Simulation summary

triclinic C12H12Na2O14Rb2 (No. 2) / r²SCAN+rVV10 / conduction-band effective mass at 11° from the c axis: 7.8 mₑ / electron effective mass at 11° from the normal to the ac plane: 20 mₑ / electron effective mass at 10° from the normal to the bc plane: 33 mₑ
I41/amd CaCrO4(100) on Fm-3m Rb2SnCl6(111) / r²SCAN+rVV10 / work of separation (WoS): 0.41 J/m^2 / minimum distance across the interface d_min: 2.79 Å / interfacial dipole shift: 0.86 eV
In6AlP5As2 (R3m) / r²SCAN+D3(BJ)-ATM (remark: doubtful: it includes the strain energy of another functional's geometry) / formation energy: -0.40 eV per atom
rhombohedral LaNiCuAl (No. 160) / DFT-r2SCAN / mean Bader charge on lanthanum atoms: 1.38 e / mean Bader charge on nickel atoms: -1.49 e / mean Bader charge on copper atoms: -1.09 e / mean Bader charge on aluminum atoms: 1.21 e
cubic Na3PSe4 / DFT-r2SCAN / effective e33 along the optimum direction: 0.98 C m⁻² / magnitude of dh: 0.0 pC/N / maximum longitudinal piezoelectric voltage coefficient g33*: 447 mV m/N / largest electromechanical coupling k_t²: 25.5 % / maximum thickness-shear-mode (TSM) coupling coefficient k²: 66.1 % / maximum e31,f of a clamped film: 1.53 C m⁻²
β-Bi2O3 / DFT-r2SCAN / calculated bandgap energy: 2.08 eV; vs observed: band gap = 2.58 eV (β, indirect)
tetragonal RhBi4 (No. 125) / MACE-MPA-0 (machine-learned potential) / arithmetic mean of the Voigt and Reuss shear moduli: 14.66 GPa / Hill Young's modulus EH: 40.45 GPa / C11: 109.3 GPa / C12: 50.61 GPa / C13: 35.95 GPa / C33: 64.84 GPa
GaZr4Se8 (R-3m) / r²SCAN+rVV10 / density: 5.31 g/cm3 / energy relative to competing phases: 42 meV atom⁻¹ / crystal binding energy relative to isolated atoms: 5.15 eV per atom / density of states at the Fermi level: 0.33 per eV per atom
cubic Ti6Pd7Al16 (No. 225) / DFT-r2SCAN / imaginary part of the interband dielectric function at 3 eV: 14 / imaginary part of the interband dielectric function at 5 eV: 9.1
trigonal Mg6Pd2Ag (No. 164) / DFT-r2SCAN / reflectance at 450 nm: 68 % / reflectance at 550 nm: 65 % / reflectance at 633 nm: 57 % / reflectance at 650 nm: 58 %
orthorhombic K2AgMnBr5 (No. 36) / r²SCAN+U+rVV10 / effective electron mass in the a direction: 0.35 mₑ / electron mass parallel to the b-axis: 0.46 mₑ / me* along c: 0.47 mₑ
Nb2O2(Se2O5)(SeO3)2 (Pc), interstitial Li, in the growth that favours it most / r²SCAN with HSE06 band edges (remark: further charges may be stable) / E_form (EF at midgap): 0.29 eV
K4BaGe3O9 (C2) / DFT-HSE06 / calculated bandgap energy: 5.13 eV
rhombohedral Sc8Ge3PS4 (No. 166) / DFT-r2SCAN / density of states at the Fermi level: 0.20 per eV per atom
Ba2GaSn3 (Cm) / DFT-r2SCAN / bulk modulus B0: 38 GPa
zincblende InBi / DFT-r2SCAN / Γ-point frequency of the computational cell's topmost phonon branch: 144.3 cm⁻¹ / Poisson's ratio from the Hill-averaged bulk and shear moduli: 0.301 / polycrystalline longitudinal elastic wave velocity vl: 2.894 km/s / shear sound speed (polycrystalline): 1.543 km/s / ΘD (elastic): 151.9 K; vs observed: InBi (B10 tetragonal, P4/nmm): Debye temperature = 140 K (calorimetric, low-temperature limit)